monoclinic Co4 Fe4 Mn2 Pd1 Pt1 (space group C2/m, monoclinic) was studied in rMS-RPBEl, where its magnetization M equals 2.34 μ_B/atom.

Within r2SCAN+U, monoclinic Cr1 Li2 Ni1 O8 P2 (space group P2$_1$/m, monoclinic) is found to have a volume per atom of 10.2 Å³/atom.

Within AM05, tetragonal Au4 Ti1 (space group I4/m, tetragonal) (remark: without LO-TO splitting) is found to have a maximum zone-center phonon frequency (no LO-TO splitting) of 207 1/cm.

orthorhombic As2 O6 Zn3 (space group Pbam, orthorhombic) was studied in r2SCAN, where its mean atoms-in-molecules (AIM) basin volume for Zn equals 11.4 Å^3, its mean atoms-in-molecules (AIM) basin volume for As equals 21.1 Å^3 and its mean atoms-in-molecules (AIM) basin volume for O equals 15.6 Å^3.

Within B3LYP, Ba7PdTa16O48 (space group C2) (no spin) is found to have a computed band-gap energy of 3.76 eV.

rhombohedral Be2 Cd3 S4 Te1 (space group R3m, rhombohedral) was studied in r2SCAN (remark: without LO-TO splitting), where its maximum zone-center phonon frequency (no LO-TO splitting) equals 620 1/cm.

Within r2SCAN + spin-orbit coupling, orthorhombic F5 Li7 O1 (space group Cmcm, orthorhombic) is found to have an energy separation of the spin-split valence bands of 0.00 meV, a coefficient α of the SOC-induced valence-band spin splitting of 0.00 eV Å, a spin-orbit-induced spin splitting in the conduction band of 0.00 meV and a linear spin-splitting coefficient of the conduction band of 0.00 eV Å.

monoclinic InPO$_4$·2H$_2$O was studied in r2SCAN, where its n(In 5s) per atom summed over filled states equals 0.5, its centroid of the occupied In 5s PDOS (E$_{VBM}$ = 0) equals -6.07 eV, its n(In 5p) per atom summed over filled states equals 0.7, its centroid of the occupied In 5p PDOS (E$_{VBM}$ = 0) equals -4.19 eV, its n(H 1s) per atom summed over filled states equals 0.4 and its centroid of the occupied H 1s PDOS (E$_{VBM}$ = 0) equals -6.54 eV.